First-principles data

r2SCAN predicts that TlAlF4 in Cmcm has a cell volume V (24 atoms) of 355.9 Å³ and a volume per atom of 14.83 Å³. MACE-MPA-0 (machine-learned potential) predicts that ZrFe2In in P4/mmm, #123 has a volume of the conventional unit cell of 63.93 Å³ and a number of formula units Z of 1. PET-OMat-S (machine-learned potential) predicts that cubic perovskite calcium hafnate in Pm-3m, #221 has a unit cell volume of 68.95 Å³ and a number of atoms in the cell of 5. rVV10 gives MoPbO2 in C2/m a unit-cell volume of 130.9 Å³ and a number of atoms in the cell of 8. r2SCAN gives bismuth metasilicate (Bi2SiO5) in Cmcm, #63 a unit cell volume (32 atoms) of 440.6 Å³. r2SCAN gives NaLi2BiO4 in Fmmm, #69 a unit cell volume of 343.5 Å³ and a number of atoms in the cell of 32. r2SCAN gives Hf3Zr2MnGaSb2 in Amm2, #38 a conventional cell volume (Z = 2) of 384.3 Å³ and a volume per atom of 21.35 Å³. r2SCAN gives Ca4TaNbN6 in C2, #5 a cell volume of 368.3 Å³, a number of formula units Z of 2 and a volume per atom of 15.34 Å³. HSE06 predicts that Ti3Ni2AgAl15 in Cm, #8 has a cell volume V of 660.3 Å³ and a number of atoms in the cell of 42. PET-MAD-S 1.6 (machine-learned potential) gives Li3Pb in Fm-3m, #225 a cell volume V of 295.0 Å³ and a number of atoms in the cell of 16. r²SCAN+D3(BJ) gives TiSn3SSe7 in Pm a cell volume of 298.8 Å³ and a number of formula units Z of 1. HISS+SOC predicts that HgCd2SSe2 in Imm2, #44 has a conventional cell volume of 327.6 Å³ and a number of formula units Z of 2. MACE-MPA-0 (machine-learned potential) predicts that VNb2CN2 in P-6m2, #187 has a unit cell volume of 62.69 Å³, a number of atoms in the cell of 6 and a volume per atom of 10.45 Å³. r2SCAN gives Ti3VB6 in Amm2, #38 a conventional cell volume of 179.8 Å³ and a number of formula units Z of 2. r2SCAN gives Y3NS3 in P21/c a cell volume V (Z = 4) of 623.6 Å³ and a volume per atom of 22.27 Å³. r2SCAN gives HfZr2AlN in Cmcm a cell volume of 344.4 Å³ and a number of formula units Z of 4. SevenNet-l3i5 (machine-learned potential) predicts that Sr2UCdO6 in Fm-3m, #225 has a volume of the unit cell of 639.7 Å³ and a number of atoms in the cell of 40. vdW-DF3-opt2 gives Cs4Ge(P2Se6)2 in Pca21 a conventional cell volume of 2606 Å³ and a number of formula units Z of 4. PET-OMat-S (machine-learned potential) gives IrNi3 in R-3m, #166 a unit-cell volume (hexagonal axes, Z = 3) of 144.6 Å³. PBEsol gives La4SbTe3 in C2/m, #12 a cell volume of 526.3 Å³, a number of atoms in the cell of 16 and a volume per atom of 32.89 Å³. r2SCAN predicts that PtRhAl2 in Fm-3m has a cell volume V of 220.7 Å³, a number of atoms in the cell of 16 and a volume per atom of 13.79 Å³. PBE gives In2TeS in Fmmm, #69 a unit cell volume of 987.7 Å³, a number of formula units Z of 8 and a volume per atom of 30.87 Å³. r2SCAN gives Mg6SiO8 in Fm-3m, #225 a volume of the unit cell of 573.0 Å³ and a number of formula units Z of 4. r2SCAN gives HfV2O4 in I41/amd, #141 a volume of the conventional unit cell of 289.5 Å³ and a number of formula units Z of 4. PET-OMat-S (machine-learned potential) predicts that Ba2HgAs2 in Cmc21, #36 has a cell volume of 674.0 Å³ and a number of atoms in the cell of 20. PBEsol predicts that Rb12IClBr10 in C2/m, #12 has a cell volume V (48 atoms) of 1639 Å³. LDA gives zircon-type lutetium orthovanadate a unit cell volume of 292.8 Å³, a number of formula units Z of 4 and a volume per atom of 12.20 Å³. PBE gives CsCl-type SrCd a unit cell volume (Z = 1) of 66.56 Å³ and a volume per atom of 33.28 Å³. r2SCAN predicts that ordered Sn0.25Si0.25Ge0.5 in Pm, #6 has a cell volume V (8 atoms) of 200.0 Å³. r2SCAN predicts that NbNiAl in Imma has a unit-cell volume of 167.9 Å³ and a number of formula units Z of 4. r2SCAN gives Fe9Al2Ge in P-3m1, #164 a cell volume V of 145.3 Å³, a number of atoms in the cell of 12 and a volume per atom of 12.11 Å³. r2SCAN predicts that YCoB4 in Cmmm, #65 has a cell volume of 227.8 Å³ and a number of atoms in the cell of 24.